Nb2 Zr1 (I4/mmm) by r²SCAN → unit-cell volume 118.4 Å³, number of formula units Z 2
Cd3 Hg1 S3 Se1 (P3m1) by Stillinger-Weber (force field) → unit-cell volume 204.7 Å³, number of formula units Z 1